Computed values

Q: What does r2SCAN+D3 give for MnP-type nickel monosilicide [Pnma, no. 62]?
A: The volume of the unit cell (Z = 4) is 93.68 Å³.

Task: estimate the DFT (PBE) result for monoclinic ZnMnCd2S4 [Cm, no. 8].
Answer: volume of the unit cell (Z = 2) 375.9 Å³